[RPBE] rock-salt SmS (Fm-3m), 4f electrons in the valence: C11 = 118 GPa, C13 = 12.0 GPa, C33 = 118 GPa, C44 = 28.1 GPa, C66 = 28.1 GPa [observed: C11 = 127 GPa (cubic), C44 = 26.9 GPa (cubic)]
[PET-MAD-S 1.6 (machine-learned potential)] Mg3S2Te (Cm, #8): VRH shear modulus G = 18.53 GPa, polycrystalline Young's modulus (Hill) = 49.36 GPa, highest Γ-point phonon frequency of the simulation cell = 356.8 cm⁻¹, VRH Poisson's ratio = 0.332, longitudinal acoustic velocity (polycrystalline average) = 5.111 km s⁻¹, polycrystalline shear wave velocity = 2.563 km s⁻¹
[r2SCAN+rVV10] InSiS3 (R-3, #148): ρ_calc = 3.65 g cm⁻³, energy relative to the most stable decomposition products = -4 meV atom⁻¹, cohesive energy (E_coh) = 4.08 eV atom⁻¹
[HSE06] francium molybdenum copper iodide Fr2MoCuI6 (Fm-3m, #225), under an applied pressure of 0.5 GPa (remark: not the ground state): cell parameter a = 11.49 angstrom, ρ_calc = 5.982 g cm⁻³, mean nearest-neighbour distance = 3.082 angstrom, min. Cu–1NN distance = 2.922 angstrom, largest Cu–ligand distance in the first coordination shell = 2.922 angstrom, dilatation ΔV/V = -2.217 %
[r2SCAN+rVV10] barium indium phosphide Ba3InP3 (Pnma, #62): C44 = 26.7 GPa, C55 = 22.5 GPa, C66 = 19.5 GPa
[r2SCAN] Sr2ScAu4Ga3 intermetallic (P-4m2, #115): shortest Au–Ga distance = 2.55 angstrom, shortest Sc–Au distance = 2.75 angstrom, shortest Sr–Ga distance = 3.40 angstrom
[r2SCAN] Sc7Al intermetallic (P-3m1, #164): ρ_calc = 3.04 g cm⁻³, energy relative to the most stable decomposition products = 37 meV atom⁻¹, cohesive energy (E_coh) = 4.08 eV atom⁻¹, density of states at the Fermi level = 0.77 per eV per atom
[r2SCAN] CaIn2 intermetallic (P6_3/mmc, #194), (0001) surface plane, top layer In, then In and, on the other side, top layer Ca, then In: surface energy averaged over both terminations = 0.80 J/m², mean direction-averaged surface stress (tensile positive) = 0.1 N/m
[r2SCAN] Rb2SrTe2O6 (R-3m, #166): ab-plane hole mass = 9.5 mₑ, mh* along c = 3.9 mₑ
[r2SCAN] calcium vanadium oxide Ca2VO4 (I-42d, #122), ferromagnetic: cell parameter a = 7.770 angstrom, unit-cell edge length c = 6.958 angstrom, ρ_calc = 3.085 g cm⁻³, mean nearest-neighbour distance = 1.942 angstrom
[r2SCAN] HfNiCu intermetallic (Cmcm, #63): absorption cross section per particle volume (C_abs/V) for a small sphere immersed in water, 400 to 700 nm = 16 μm²/μm³, absorption cross section per particle volume (C_abs/V) for a small sphere immersed in water, 700 to 1350 nm = 5.5 μm²/μm³
[r2SCAN] Zr2Ni7 intermetallic (C2/m, #12), (110) surface plane, top layer Ni, then 2 Ni and, on the other side, top layer Ni, then Zr, Ni and Zr: surface energy averaged over both terminations = 2.45 J/m², mean direction-averaged surface stress (tensile positive) = 1.5 N/m
[r2SCAN] Y3Rh2Sn7 intermetallic (Cmmm, #65): mean Y Bader volume = 17.9 Å³, mean Rh Bader volume = 23.1 Å³, mean Sn Bader volume = 27.1 Å³
[r2SCAN with HSE06 band edges] bixbyite yttrium oxide, Ca-for-Y substitution, Wyck. 8a, frac. coords. 0 0 0 (remark: further charges may be stable): zero-phonon line for electron capture in charge state 0 = 4.65 eV, lattice reorganization energy λ (e⁻ capture, initial q = 0) = 1.05 eV, mean phonon energy ħω for electron capture at q = 0 = 49 meV, Huang–Rhys factor (lower bound) for electron capture in the 0 charge state = 21.4, classical CC-diagram barrier to nonradiative electron trapping by a defect of charge 0 = 3.08 eV, free-to-bound emission peak (radiative electron capture, initial q = 0) = 3.60 eV
[r2SCAN] Mg2Pd (Fd-3m): pressure coefficient of the highest-frequency mode = 7.8 cm-1/GPa, mode Grüneisen parameter γ of the highest optical phonon = 1.90, lowest Grüneisen parameter among modes from 50 cm-1 upward = 0.7, bulk modulus of elasticity = 75 GPa
[r2SCAN] BaCuSn intermetallic (C2/m, #12): C44 = 17.8 GPa, C55 = 8.2 GPa, C66 = 17.6 GPa, C15 = 2.9 GPa, C25 = 2.0 GPa, C35 = -1.5 GPa
[r2SCAN+rVV10] cubic NiMnSb(111) on top of hexagonal Mg(0001): ideal work of separation (W_sep) = 1.96 J/m², shortest distance across the interface = 2.69 angstrom, contact potential difference (CPD) = -0.0782 eV
[r2SCAN+rVV10 with HSE06 band edges] L12 VIr3(100) on top of orthorhombic BaTiO3(010) (remark: this method failed a lab check: a barrier's change between two metals on one substrate): Schottky barrier height for electrons = 0.164 eV, Schottky barrier height for holes = 3.35 eV
[r2SCAN+rVV10] cubic SrSe(100) on top of tetragonal LaOF(100), fit 2: ideal work of separation (W_sep) = 0.539 J/m², shortest distance across the interface = 2.42 angstrom, interfacial dipole energy = 1.10 eV
[r2SCAN] Ca2H3Cl (P-3m1, #164): Cl NQCC (absolute value) = 1.89 MHz, highest NQR transition frequency for Cl = 0.946 MHz
[r2SCAN] CaMg2WN4 (Pmn21), at 600 K: lattice thermal conductivity along the a axis within a single 100 nm grain = 6.1 W/m-K, lattice thermal conductivity along the b axis within a single 100 nm grain = 3.6 W/m-K, lattice thermal conductivity κL of an individual 100 nm crystallite along the c axis = 5.3 W/m-K
[r2SCAN] CuYOS (R-3m, #166): lowest ω_opt(Γ) (< 0 if imaginary) = 81.70 cm⁻¹
[r2SCAN] Ti12Li8B32Br (R-3m, #166): net magnetization = 0.0 μ_B/atom
[r2SCAN+rVV10] barium palladium sulfide Ba6PdS5 (C2/m, #12), T = 300 K: lattice thermal conductivity κL in the a direction = 4.1 W/m-K, b-axis lattice thermal conductivity = 3.8 W/m-K, κL,c = 4.2 W/m-K
[r2SCAN+rVV10 with HSE06 band edges] body-centered tetragonal In(101) on top of trigonal Cs2PtC2(10-10) (remark: this method failed a lab check: a barrier's change between two metals on one substrate): Schottky barrier height for electrons = 1.38 eV, Schottky barrier height for holes = 0.132 eV
[r2SCAN] Y4Te4O26S4 (P-1, #2): electron density-of-states effective mass = 3.4 mₑ, conduction band effective density of states Nc at 300 K = 1.6e+20 cm⁻³, energy difference between the first and second conduction bands = 0.59 eV, valence-band hole effective mass = 6.6 mₑ, hole DOS effective mass = 6.5 mₑ, valence band effective density of states Nv at 300 K = 4.1e+20 cm⁻³
[r2SCAN] MnP-type cobalt arsenide: C44 = 71.8 GPa, C55 = 109 GPa, C66 = 111 GPa
[r2SCAN] LaYMg2Ag4 intermetallic (R-3m, #166): electron–phonon coupling constant λ = 0.73, percentage of the electron-phonon coupling constant λ from the three lowest branches = 52 %, critical temperature for superconductivity = 2.0 K, anisotropic superconducting transition temperature = 2.2 K, McMillan Tc = 2.3 K, superconducting transition temperature from the Allen–Dynes formula = 2.4 K
[HSE06 with spin–orbit coupling] yttrium silver gold oxide Y2AgAuO4 (P-6m2, #187), conduction electrons: peak thermoelectric power factor per relaxation time at 300 K = 6.4 ×10¹⁰ W/(m K² s), peak thermoelectric power factor per relaxation time at 600 K = 17 ×10¹⁰ W/(m K² s), peak thermoelectric power factor per relaxation time at 900 K = 27 ×10¹⁰ W/(m K² s)
[r2SCAN+U+rVV10] FeC2O4·2H2O (C2/c, #15): vibrational Helmholtz free energy at 50 K = 169 meV atom⁻¹, vibrational Helmholtz free energy at 100 K = 167 meV atom⁻¹, vibrational Helmholtz free energy at 200 K = 161 meV atom⁻¹, vibrational Helmholtz free energy at 298 K = 149 meV atom⁻¹, vibrational Helmholtz free energy at 600 K = 89 meV atom⁻¹, vibrational Helmholtz free energy at 1000 K = -35 meV atom⁻¹
[r2SCAN+rVV10] CaZn2Sb2 (P-3m1), at 300 K: 3rd-order/2nd-order force ratio in percent for thermal displacements with classical statistics = 25, percentage contribution of four-phonon processes to the scattering of heat-carrying phonons = 18, percentage of lattice thermal conductivity from wave-like tunnelling = 5
[r2SCAN] CaRhGa5 intermetallic (P4/mmm, #123): density of states at the Fermi energy = 0.29 per eV per atom